Computed values

Within r2SCAN and r2SCAN+rVV10, orthorhombic ordered Mg0.5Zn0.5Se in Pmn21 is found to have a n (E ∥ a) of 2.280, an index of refraction for b-polarized light of 2.254 and a refractive index nc (E ∥ c) of 2.296.